Q: What does DFT (LDA) give for Al2Ru3Ti (010) (Cmmm) (19.0 Å thick film)?
A: The computed band-gap energy is 0.00 eV.